1. scheelite-type BaMoO4, at 300 K: DFT (r2SCAN) lattice contribution to the thermal conductivity parallel to a 2.8 W m-1 K-1, lattice thermal conductivity along [010] 2.8 W m-1 K-1, κ_lat (c axis) 2.2 W m-1 K-1
2. cubic NbO (niobium oxide) in Pm-3m, at 600 K: DFT (r2SCAN) (remark: metallic, and in good metals electrons carry most of the heat; by r2SCAN, their part is 40 W/(m K) at 300 K; the lattice part leaves out scattering by electrons, so may be too high) lattice thermal conductivity 17 W m-1 K-1, κL (isotopically pure) 17 W m-1 K-1, lattice thermal conductivity of a polycrystal with 100 nm grains 13 W m-1 K-1, lattice heat diffusivity 5.4 mm²/s, CV/V 3.12 MJ/(m³ K), heat-capacity-weighted phonon–phonon linewidth in per cent of frequency 0.98
3. orthorhombic Ba2MgAsP in Cmc21, at 300 K: r2SCAN+rVV10 lattice contribution to the thermal conductivity parallel to a 3.5 W m-1 K-1, lattice thermal conductivity along [010] 1.7 W m-1 K-1, κ_lat (c axis) 2.2 W m-1 K-1
4. triclinic MgCrV(PO4)2F2 in P-1, at 600 K: r2SCAN+U lattice contribution to the thermal conductivity parallel to a 3.8 W m-1 K-1, lattice thermal conductivity along [010] 5.2 W m-1 K-1, κ_lat (c axis) 3.4 W m-1 K-1
5. trigonal Co2AlSi2 (cobalt aluminum silicide) in P-3m1, at 600 K: DFT (r2SCAN) (remark: metallic, and in good metals electrons carry most of the heat; by r2SCAN, their part is 87 W/(m K) at 300 K; the lattice part leaves out scattering by electrons, so may be too high) lattice thermal conductivity 6.8 W m-1 K-1, κL (isotopically pure) 6.8 W m-1 K-1, lattice thermal conductivity of a polycrystal with 100 nm grains 5.4 W m-1 K-1, lattice heat diffusivity 2.1 mm²/s, CV/V 3.30 MJ/(m³ K), heat-capacity-weighted phonon–phonon linewidth in per cent of frequency 2.4
6. Ca4P2Te in I-42d, at 600 K: r2SCAN+rVV10 lattice thermal conductivity 1.1 W m-1 K-1, κL (isotopically pure) 1.1 W m-1 K-1, lattice thermal conductivity of a polycrystal with 100 nm grains 1.0 W m-1 K-1, lattice heat diffusivity 0.69 mm²/s, CV/V 1.60 MJ/(m³ K), heat-capacity-weighted phonon–phonon linewidth in per cent of frequency 4.6
7. triclinic CuNb2O6 (copper niobium oxide) in P-1, at 300 K: DFT (r2SCAN) lattice contribution to the thermal conductivity parallel to a 9.5 W m-1 K-1, lattice thermal conductivity along [010] 9.2 W m-1 K-1, κ_lat (c axis) 6.5 W m-1 K-1
8. rhombohedral SrSi(BO3)2 in R-3, at 600 K: DFT (r2SCAN) lattice thermal conductivity 5.8 W m-1 K-1, κL (isotopically pure) 5.8 W m-1 K-1, lattice thermal conductivity of a polycrystal with 100 nm grains 4.7 W m-1 K-1, lattice heat diffusivity 1.7 mm²/s, CV/V 3.37 MJ/(m³ K), heat-capacity-weighted phonon–phonon linewidth in per cent of frequency 2.8
9. black P, at 600 K: r2SCAN+rVV10 lattice contribution to the thermal conductivity parallel to a 39 W m-1 K-1, lattice thermal conductivity along [010] 2.8 W m-1 K-1, κ_lat (c axis) 17 W m-1 K-1
10. wurtzite AlP in P63mc, at 600 K: DFT (r2SCAN) lattice contribution to the thermal conductivity parallel to a 40 W m-1 K-1, lattice thermal conductivity along [010] 40 W m-1 K-1, κ_lat (c axis) 38 W m-1 K-1
11. monoclinic Na2ZnSiO4 in Pc, at 600 K: DFT (r2SCAN) lattice contribution to the thermal conductivity parallel to a 2.6 W m-1 K-1, lattice thermal conductivity along [010] 2.2 W m-1 K-1, κ_lat (c axis) 2.9 W m-1 K-1
12. orthorhombic Ba4Te3S in Pmmm, at 300 K: r2SCAN+rVV10 lattice contribution to the thermal conductivity parallel to a 1.9 W m-1 K-1, lattice thermal conductivity along [010] 2.3 W m-1 K-1, κ_lat (c axis) 1.9 W m-1 K-1
13. Chevrel-phase Mo3Te4, at 300 K: DFT (r2SCAN) (remark: metallic, and in good metals electrons carry most of the heat; the lattice part leaves out scattering by electrons, so may be too high) lattice contribution to the thermal conductivity parallel to a 4.8 W m-1 K-1, lattice thermal conductivity along [010] 4.8 W m-1 K-1, κ_lat (c axis) 4.7 W m-1 K-1
14. orthorhombic MgGaRhO4 (magnesium gallium rhodium oxide) in Imma, at 600 K: DFT (r2SCAN) lattice thermal conductivity 22 W m-1 K-1, κL (isotopically pure) 22 W m-1 K-1, lattice thermal conductivity of a polycrystal with 100 nm grains 12 W m-1 K-1, lattice heat diffusivity 6.0 mm²/s, CV/V 3.63 MJ/(m³ K), heat-capacity-weighted phonon–phonon linewidth in per cent of frequency 1.2
15. GeSeS in P21/c, at 300 K: r2SCAN+rVV10 lattice thermal conductivity 2.5 W m-1 K-1, κL (isotopically pure) 2.6 W m-1 K-1, lattice thermal conductivity of a polycrystal with 100 nm grains 1.8 W m-1 K-1, lattice heat diffusivity 1.7 mm²/s, CV/V 1.46 MJ/(m³ K), heat-capacity-weighted phonon–phonon linewidth in per cent of frequency 1.1
16. tetragonal NiSb2O6 in P42/mnm, at 600 K: r2SCAN+U lattice thermal conductivity 13 W m-1 K-1, κL (isotopically pure) 13 W m-1 K-1, lattice thermal conductivity of a polycrystal with 100 nm grains 8.7 W m-1 K-1, lattice heat diffusivity 3.9 mm²/s, CV/V 3.38 MJ/(m³ K), heat-capacity-weighted phonon–phonon linewidth in per cent of frequency 1.9